Calculated properties

1. WPt8 (I4/mmm): DFT-r2SCAN cell volume 275.8 Å³, number of formula units Z 2
2. Hf5Hg4Al (P4/mmm): MS-B86bl cell volume (10 atoms) 199.7 Å³
3. S (Pm-3m): vdW-DF-cx cell volume 17.06 Å³, number of atoms in the cell 1, volume per atom 17.06 Å³
4. KTaSe3 (Cmc21): DFT-HSE06 cell volume 585.8 Å³, number of formula units Z 4, volume per atom 29.29 Å³
5. Ca3Cu2O5 (Immm): MS1 cell volume (20 atoms) 248.4 Å³
6. B2 PtAl (Pm-3m): MS1 cell volume (2 atoms) 28.50 Å³, volume per atom 14.25 Å³
7. zincblende GaN (F-43m): TPSS cell volume 93.04 Å³, number of formula units Z 4, volume per atom 11.63 Å³
8. Mo3Mn3Sn2 (Pm): DFT-PBE cell volume (8 atoms) 123.2 Å³
9. Cl (Cmce): PET-OMAD-S+D3(BJ) (machine-learned potential) (remark: doubtful: it relaxed to a cell whose proportions differ from the given one's by over 8%) cell volume 190.4 Å³, number of atoms in the cell 8
10. PmGdO2I2 (P4mm): r2SCAN+rVV10 cell volume (Z = 1) 147.2 Å³
11. Ga2NAs (P3m1): DFT-PBEsol cell volume 132.9 Å³, number of formula units Z 2, volume per atom 16.61 Å³
12. Ti4FeAl5 (P4/mmm): DFT-PBEsol cell volume 149.3 Å³, number of atoms in the cell 10